Simulation summary

compound & symmetry & theory & plasma frequency [eV] & rms Fermi velocity [×10⁵ m/s] & resistivity times mean free path [×10⁻¹⁶ Ω m²] & lowest plasma frequency [eV] & highest plasma frequency [eV] & resistivity times mean free path along best axis [×10⁻¹⁶ Ω m²] \\
\hline
La$_2$PtTe & #194 & r2SCAN+rVV10 & 1.56 & 3.09 & 66.0 & 1.08 & 1.75 & 53.5 \\
AuSn$_6$Se$_3$S$_2$ & #12 & r2SCAN+rVV10 & 3.95 & 7.14 & 24.0 & 3.67 & 4.33 & 20.6 \\
Y$_2$FeIrGa$_4$ & #38 & r2SCAN meta-GGA & 2.93 & 3.39 & 21.5 & 1.89 & 3.59 & 14.3 \\
Sc$_4$CuAu$_2$Zn & #166 & r2SCAN meta-GGA & 4.19 & 4.59 & 13.5 & 4.13 & 4.23 & 13.4 \\